DFT results

Within HSE06, SiC (silicon carbide) (space group P4_2/mnm) is found to have a calculated bandgap energy of 2.96 eV. In experiments on SiC (3C), the band gap is 2.3 eV (indirect; same value listed for 0 K and room temperature).
P63/mmc Cr2AlC(0001) on P213 RuSi(100) was studied in r2SCAN+rVV10, where its shortest interatomic distance across the interface equals 2.34 Å and its interfacial dipole energy equals 0.07 eV.